First-principles data

titania (P42/mnm, #136), migration of the K interstitial, rutile, q=+1 / DFT-r2SCAN / migration energy barrier along the [0 0 1] direction: 1.56 eV / migration barrier ΔEm in all three dimensions (upper limit): 1.67 eV
aluminum arsenide, migration of the He interstitial, zinc-blende, q=0 / DFT-HSE06 / migration energy Em for 3D transport: 0.71 eV
stannous oxide (P4/nmm, #129), migration of the Ti interstitial, tetragonal, q=+2 / DFT-r2SCAN (remark: r2SCAN's barrier changed by +0.40 eV from the smaller supercell to the larger, so it may not be converged in the cell's size) / (0 0 1) in-plane migration barrier: 2.30 eV
silicon nitride, migration of the P interstitial, β-phase, q=-1 / DFT-HSE06 (remark: this method missed its lab check) / diffusion barrier along [0 0 1]: 0.70 eV
yttria (Ia-3, #206), migration of the Sn interstitial, bixbyite, q=+4 / DFT-r2SCAN / migration barrier for 3D percolation: 1.80 eV
scandium sesquisulfide (Fddd, #70), migration of the Sc vacancy, ion charge: 3, path: the easiest / r2SCAN on a learned potential's paths / diffusion barrier: 1.12 eV
boron nitride (P63/mmc, #194), migration of the Br interstitial, hexagonal, q=+1 / DFT-HSE06 / (0 0 1) in-plane migration barrier: 0.19 eV
hafnia (Pca21, #29), migration of the Ca interstitial, polar orthorhombic, q=+2 / DFT-r2SCAN (remark: r2SCAN's barrier changed by +0.47 eV from the smaller supercell to the larger, so it may not be converged in the cell's size) / migration energy barrier along the [0 0 1] direction: 2.17 eV / Em in the (0 1 0) plane (upper bound): 2.30 eV / migration barrier ΔEm in all three dimensions (upper limit): 2.58 eV
As2GaIn, migration of the O interstitial, ordered zinc-blende, q=0 / RPA+ on HSE06's orbitals (remark: The program warned of gap_may_close) / activation energy for migration in the (0 0 1) plane: 1.56 eV
Al2O3 (R-3c), Mo migration by the interstitial mechanism, corundum, charge +2, unpaired electrons: 2 / DFT-HSE06 (remark: 1 of the search's elastic bands or relaxations gave no result, which could hide a lower path) / migration energy barrier along the [0 0 1] direction: 3.44 eV
xenotime-type scandium arsenate, migration of the Sc vacancy, ion charge: 3, path: the easiest / r2SCAN on a learned potential's paths / diffusion barrier: 1.98 eV
silicon carbide, migration of the Cu interstitial, 4H, q=+1 / RPA+ on r2SCAN's orbitals (remark: this method missed its lab check) / migration energy Em for 3D transport: 1.67 eV
zincblende boron monoarsenide, vacancy-assisted diffusion of substitutional Zn on B sites, -4 charge state / RPA+ on HSE06's orbitals (remark: The guest and the vacancy have formal charges of one sign, so they may repel, and be kept together only by the definition; In r2SCAN a form with the empty site further from the guest, or the host further rearranged, lies up to 0.2 eV below the lowest compact form; The r2SCAN search in 216 sites also met a path whose top is at only about 3.1 eV; this method missed its lab check) / migration energy Em for 3D transport: 3.92 eV
LAO (R-3c, #167), migration of the F interstitial, rhombohedral, q=-1 / DFT-r2SCAN / migration barrier for 3D percolation: 0.78 eV
zinc sulphide, migration of the Au interstitial, zinc-blende, q=+1 / CCSD(T) embedded in RPA+ (remark: this method missed its lab check) / migration energy Em for 3D transport: 0.65 eV
low-temperature Al11Mn4, migration of the Al vacancy, path: the easiest / r2SCAN on a learned potential's paths / diffusion barrier: 0.58 eV
silicon, migration of the Ni interstitial, diamond-cubic, q=0 / RPA+ on HSE06's orbitals / migration energy Em for 3D transport: 0.09 eV
aluminum nitride, migration of the Fe interstitial, wurtzite, q=0, unpaired electrons: 2 / RPA+ on r2SCAN's orbitals (remark: 2 of the search's elastic bands or relaxations gave no result, which could hide a lower path; this method missed its lab check) / activation energy for migration in the (0 0 1) plane: 1.13 eV
IGZO, migration of the K interstitial, ordered crystalline, q=+1 / RPA+ on HSE06's orbitals (remark: r2SCAN's barrier changed by -0.36 eV from the smaller supercell to the larger, so it may not be converged in the cell's size; In r2SCAN a form with the displaced host atom further from the guest, or the host further rearranged, lies up to 0.2 eV below the lowest compact form; r2SCAN's value in the smaller cell, where this and the later corrections are taken, differs from the larger cell's by 0.36 eV; this method missed its lab check) / diffusion barrier along [0 1 0]: 0.98 eV
carbon (Fd-3m, #227), migration of the La interstitial, diamond-cubic, q=+3 / DFT-r2SCAN (remark: In r2SCAN, with 2 unpaired electrons, a form that isn't compact lies up to 1.6 eV below the one that the barrier counts from) / migration barrier for 3D percolation: 3.01 eV
lanthana (P-3m1, #164), diffusion of the In_La-V_La complex, hexagonal, q=-3 / DFT-r2SCAN / (0 0 1) in-plane migration barrier: 1.50 eV / energy of the highest-lying transition state in which the impurity atom moves: 1.35 eV / migration barrier ΔEm in all three dimensions (upper limit): 1.87 eV
ZnMoO4 (P2/c), O migration by the vacancy mechanism, charge: -2, path: the easiest / r2SCAN on a learned potential's paths / diffusion barrier: 1.03 eV
indium(III) phosphide (F-43m, #216), migration of the Cu interstitial, zinc-blende, q=+1 / DFT-r2SCAN / migration barrier for 3D percolation: 0.75 eV